First-principles data

Q: What does r2SCAN give for Co9Hf2Y in R-3m?
A: The magnetization is 0.83 T and the degree of spin polarisation at the Fermi energy is -57 %.

Task: estimate the r2SCAN result for AlMnCrC in P-3m1.
Answer: magnetization 0.69 T and degree of spin polarisation at the Fermi energy -32 %

Task: estimate the r2SCAN result for Fe2Pd7 in Fmmm.
Answer: magnetization 0.81 T and degree of spin polarisation at the Fermi energy -44 %

Task: estimate the r2SCAN result for FeMnY2Ge2C in Cm.
Answer: magnetization 0.090 T and degree of spin polarisation at the Fermi energy 20 %

Task: estimate the r²SCAN+rVV10 result for Tl2PbPaBr8 in P2/m.
Answer: magnetization 0.025 T

Q: What does r²SCAN+rVV10 give for Y6GeSe4 in Cmcm?
A: The magnetization is 0.053 T and the degree of spin polarisation at the Fermi energy is -12 %.

Q: What does r²SCAN+rVV10 give for MnCr2Te6 in C2/m?
A: The magnetization is 0.41 T and the degree of spin polarisation at the Fermi energy is 24 %.

Q: What does r2SCAN give for Ce2NiS4 in P21/m?
A: The magnetization is 0.093 T and the degree of spin polarisation at the Fermi energy is 81 %.

Task: estimate the r²SCAN+rVV10 result for UPd3Fr2S6 in Fmmm.
Answer: magnetization 0.072 T

Task: estimate the r²SCAN+U result for CrScO4 in Fddd.
Answer: magnetization 0.17 T and degree of spin polarisation at the Fermi energy 100 %

Task: estimate the r²SCAN+U+rVV10 result for CoK2Br2Cl4 in C2/m.
Answer: magnetization 0.052 T and degree of spin polarisation at the Fermi energy 63 %

Q: What does r2SCAN give for RuSr2NaO6 in P21/c?
A: The magnetization is 0.088 T and the degree of spin polarisation at the Fermi energy is 100 %.

Task: estimate the r2SCAN result for OsCuBa2O6 in I4/mmm.
Answer: magnetization 0.22 T and degree of spin polarisation at the Fermi energy 71 %

Q: What does r²SCAN+rVV10 give for MnLaSbO in P4/nmm?
A: The magnetization is 0.00 T.

Task: estimate the r2SCAN result for Ba6MgIn2 in C2/m.
Answer: magnetization 0.050 T and degree of spin polarisation at the Fermi energy 51 %

Task: estimate the r2SCAN result for Sc3Al in Pm-3m.
Answer: magnetization 0.23 T and degree of spin polarisation at the Fermi energy 56 %

Q: What does r²SCAN+rVV10 give for Ba6As2NTe in P21/c?
A: The magnetization is 0.031 T and the degree of spin polarisation at the Fermi energy is 80 %.

Q: What does r2SCAN give for PdMgLiF6 in P42nm?
A: The magnetization is 0.12 T.

Task: estimate the r²SCAN+rVV10 result for TiCr2Na2Te6 in C2/m.
Answer: magnetization 0.23 T and degree of spin polarisation at the Fermi energy 88 %

Q: What does r2SCAN give for Fe2RhAu in Pmmm?
A: The magnetization is 1.47 T and the degree of spin polarisation at the Fermi energy is -66 %.

Q: What does r²SCAN+U give for NpInNaCl6 in P-31c?
A: The magnetization is 0.12 T.

Task: estimate the r2SCAN result for AgSc2La in P4mm.
Answer: magnetization 0.16 T and degree of spin polarisation at the Fermi energy -15 %

Q: What does r2SCAN give for Ag2Pt3Pd4 in C2/m?
A: The magnetization is 0.077 T and the degree of spin polarisation at the Fermi energy is -10 %.

Q: What does r2SCAN give for ZnEuCsO3 in Cmcm?
A: The magnetization is 0.62 T.